| Crystal | Space group | Case | Functional | Remark | Result |
|---|---|---|---|---|---|
| triclinic PS2ScSe2 | P1 | - | HSE | - | lowest zone-centre optic mode frequency (negative when imaginary) 59.66 cm-1 |
| monoclinic PdS3Si | C2/m | - | LDA | - | lowest zone-centre optic mode frequency (negative when imaginary) 48.75 cm-1 |
| Ge5Si2C | P3m1 | -0.75% uniaxial strain along [11-20] | r²SCAN | - | lowest zone-centre optic mode frequency (negative when imaginary) 63.08 cm-1 |
| orthorhombic NbSi2 | Cmcm | - | HSE | - | lowest zone-centre optic mode frequency (negative when imaginary) 107.0 cm-1 |
| tetragonal Mg2Si2Sr | I4/mmm | - | GGA-PBEsol | - | lowest zone-centre optic mode frequency (negative when imaginary) 123.9 cm-1; basal-plane resistivity due to electron-phonon scattering at 300 K 38.06 uOhm cm; phonon contribution to the c-axis resistivity at 300 K 30.67 uOhm cm; electron-phonon coupling parameter 0.308; mean free path l_e of conduction electrons at 300 K 8.473 nm |
| Y3Ru2In | P4/mmm | -1% biaxial strain in the (110) plane | GGA-PBEsol | - | lowest zone-centre optic mode frequency (negative when imaginary) 63.95 cm-1 |
| tetragonal AsLa2N | P4/nmm | - | SevenNet-0 (machine-learned potential) | - | lowest zone-centre optic mode frequency (negative when imaginary) -41.35 cm-1 |
| trigonal As2EuMn2 | P-3m1 | - | PET-OMat-S (machine-learned potential) | not the ground state | lowest zone-centre optic mode frequency (negative when imaginary) 109.4 cm-1 |
| rhombohedral CGaLaO | R-3m | - | SevenNet-l3i5+D3(BJ) (machine-learned potential) | - | lowest zone-centre optic mode frequency (negative when imaginary) 73.84 cm-1 |
| monoclinic CaO7Sn2Zr | C2 | - | r²SCAN | - | lowest zone-centre optic mode frequency (negative when imaginary) 63.14 cm-1; ε_∞ (isotropic average) 3.547; n_∞ (orientational average) 1.883 |
| Mg2GeS4 | I-42m | - | MACE-MPA-0 (machine-learned potential) | - | lowest zone-centre optic mode frequency (negative when imaginary) 100.6 cm-1 |
| triclinic As3GaIn5PSb2 | P1 | - | r²SCAN | - | lowest zone-centre optic mode frequency (negative when imaginary) 44.00 cm-1 |